Simulation summary

Crystal & Symmetry & Method & Result \\
\hline
NaFeGeO4 & Pc & r2SCAN+U & cell volume (14 atoms) 211.1 Å³ \\
1T-VSe$_2$ & P-3m1 & r2SCAN+rVV10 & cell volume (Z = 1) 61.59 Å³ \\
Pt$_2$Ag$_2$Be & P6$_3$/mmc & DFT-r2SCAN & cell volume (10 atoms) 146.4 Å³ \\
Sr$_2$YPt$_4$Sn$_3$ & P-4m2 & DFT-r2SCAN & cell volume 239.5 Å³; number of atoms in the cell 10 \\